Calculated properties

monoclinic V₃GaAl (C2/m, No. 12) | r2SCAN | elastic stiffness C44 42.5 GPa | elastic stiffness C55 80.2 GPa | elastic stiffness C66 102 GPa | elastic stiffness C15 8.3 GPa | elastic stiffness C25 -20.5 GPa | elastic stiffness C35 -16.5 GPa
monoclinic zinc tungsten oxide, N-on-O substitution, 4g (0.24, 0.12, 0.6), in the defect's most favourable growth limit | r2SCAN with HSE06 band edges (remark: further charges may be stable) | formation energy in the +3 charge state with the Fermi level at the valence band maximum -1.78 eV | formation energy in the +2 charge state with the Fermi level at the valence band maximum -0.67 eV | formation energy in the +1 charge state with the Fermi level at the valence band maximum 1.08 eV | formation energy in the 0 charge state with the Fermi level at the valence band maximum 2.73 eV | formation energy in the -1 charge state with the Fermi level at the valence band maximum 4.43 eV
trigonal NiPtGeO₆ (P3̄1c, No. 163), absolute temperature 600 K | r2SCAN+U | phonon frequency below which 50% of the heat is carried 71 cm-1 | phonon frequency below which 90% of the heat is carried 144 cm-1
monoclinic MgZrSe₃ (P2₁/m, No. 11) | r2SCAN+rVV10 | convex hull distance ΔE_hull 50 meV atom⁻¹ | crystal binding energy relative to isolated atoms 4.66 eV per atom | ρ 4.87 g/cc
monoclinic ordered La₂Se₀.₅S₁.₅Po (Cm, No. 8) | r2SCAN | average high-frequency dielectric constant 7.252 | orientationally averaged refractive index in the long-wavelength limit 2.693
Li2AcInSe3S (Cm) | SCAN0 | calculated E_g 3.9 eV
Ba2RuO2Se2 (C2/m) | r2SCAN | 5p-projected electron count per Ba site in the occupied bands 5.9 | occupied Ba 5p band centre relative to the VBM -11.91 eV | 4d-projected electron count per Ru site in the occupied bands 6.4 | occupied Ru 4d band centre relative to the VBM -2.68 eV | 2p-projected electron count per O site in the occupied bands 5.1 | occupied O 2p band centre relative to the VBM -2.92 eV
tetragonal V₂WMn (P4/mmm, No. 123) | r2SCAN | 450 nm reflectance 57 % | 550 nm reflectance 56 % | 633 nm reflectance 60 % | 650 nm reflectance 60 %
orthorhombic ordered CaGa₀.₇₅Al₀.₂₅ (Pmm2, No. 25) | r2SCAN | L* (CIELAB colour) 79 | a* 5 | b* (CIELAB color) 3 | CIELAB chroma 6
orthorhombic Fe₂Ga₃N₅ (Imm2, No. 44) | HSE06 | calculated E_g (direct) 3.13 eV | calculated band gap with SOC 2.42 eV
K2BaMnV2O8 (P-3m1) | r2SCAN+U | elastic stiffness C11 127 GPa | elastic stiffness C12 53.3 GPa | elastic stiffness C13 36.6 GPa | elastic stiffness C33 151 GPa | elastic stiffness C44 31.4 GPa | elastic stiffness C14 -1.4 GPa
tetragonal NiRhSi₂ (P4mm, No. 99) | r2SCAN | volume 12 Å³/atom
monoclinic Ba₄ErRu₃O₁₂ (Cm, No. 8) | r2SCAN | 5p-projected electron count per Ba site in the occupied bands 5.9 | occupied Ba 5p band centre relative to the VBM -12.30 eV | 5d-projected electron count per Er site in the occupied bands 1.3 | occupied Er 5d band centre relative to the VBM -4.01 eV | 4d-projected electron count per Ru site in the occupied bands 5.8 | occupied Ru 4d band centre relative to the VBM -4.33 eV
melt-quenched amorphous Si-Ca-B-O-N (cation ratio Si:Ca:B = 62:26:12, N/(N+O) = 0.41) | r2SCAN+rVV10 (remark: a learned potential made the glass) | mean Born charge of B 2.05 e | mean Born charge of Ca 2.41 e | mean Born charge of N -2.19 e | mean Born charge of O -1.88 e | mean Born charge of Si 3.14 e
La2NiRh2Si3 (Amm2) | r2SCAN | elastic stiffness C11 213 GPa | elastic stiffness C12 95.1 GPa | elastic stiffness C13 90.5 GPa | elastic stiffness C22 208 GPa | elastic stiffness C23 82.7 GPa | elastic stiffness C33 189 GPa
wurtzite-stannite Cu₂HgGeS₄ (Pmn2₁, No. 31), Cu-on-Hg antisite | DD-RSH-CAM | E(0/-1) - E_VBM 0.79 eV | E_CBM - E(0/-1) 0.81 eV
tetragonal Rb₂TcI₄Br₂ (I4/mmm, No. 139) | r2SCAN+rVV10 shifted to the HSE06 gap | n(E ⊥ c) at 589 nm 2.83 | index of refraction along c at a wavelength of 589 nm 2.42
rhombohedral strontium nitride hydride (R3̄m, No. 166) | r2SCAN (remark: without LO-TO splitting) | highest phonon wavenumber at q = 0 (without LO–TO splitting) 713 cm-1
tetragonal YPd₂O₄ (I4₁/a, No. 88) | r2SCAN | plasma energy ħω_p (r2SCAN) 2.80 eV | r2SCAN resistivity of a square wire of width 8 nm at 300 K 26.3 micro-ohm cm | phonon-limited resistivity at 77 K from the Ziman formula (r2SCAN) 5.97 micro-ohm cm | electron transport lifetime τ_tr at 300 K (Drude model, r2SCAN) 18.9 fs | phonon-limited temperature coefficient of resistivity α (r2SCAN, 300 K) 0.359 % per K | r2SCAN electrical resistivity anisotropy ratio (max/min) 80.15
C7H8AgN3O4 (P-1) | r2SCAN+rVV10 | shortest Ag–N distance 2.11 Å | shortest Ag–O distance 2.23 Å
Sc3MoRu4 (R-3m) | r2SCAN | E_f -0.5 eV per atom
In4AsP3 (Amm2), P vacancy, site 4d at 0 0.25 0.62 | DD-RSH-CAM | E(+3/+1) - E_VBM 0.05 eV | E_CBM - E(+3/+1) 1.09 eV | E(+1/-1) - E_VBM 0.93 eV | E_CBM - E(+1/-1) 0.21 eV
monoclinic C₁₃H₁₃BrN₂O₅ (P2₁, No. 4) | r2SCAN+rVV10 | hole effective mass at 2° from the c axis 4.9 m_0 | hole effective mass at 2° from the a* axis 24 m_0
rhombohedral Ba₃CdRuO₆ (R3̄c, No. 167) | r2SCAN | Ru-site V_zz 14.8 ×10²¹ V/m² | Ru-site field-gradient asymmetry parameter 0.27 | size of the Ru NMR quadrupolar coupling C_Q 165 MHz | max. NQR freq. (Ru) 48.8 MHz | O-site V_zz 5.17 ×10²¹ V/m² | O-site field-gradient asymmetry parameter 0.89